Formula	Space group	Case	Theory	Remark	Lowest optical-branch frequency at the BZ center (negative for an imaginary mode) [cm-1]
CuAu-ordered copper aluminum selenide	-	-1.6% [110] uniaxial strain	HSE06+D3	doubtful: the cell may not be fully relaxed	65.07
Ta2Al	I4/mmm, tetragonal	-	HSE	-	141.8
Ag3InSn2	Cmcm, orthorhombic	-	PET-MAD-S 1.6 (machine-learned potential)	-	30.65
MgCd2Zn2Se5	I-4m2, tetragonal	in the MgHg2Zn2Se5 lattice	r²SCAN	-	36.59
Li2Sr2PSb	P-6m2	-	GGA-PBEsol	-	80.31
chalcopyrite magnesium silicon arsenide	-	-	GGA-PBEsol	-	71.01
RbNaHgF6	P312	-	GGA-PBEsol	doubtful: a missing or small moment may come from starting with too little spin, or none	45.21
In5AlN3P3	P3m1, trigonal	+3.6% [0001]/[1-100] shear strain	r²SCAN	-	35.46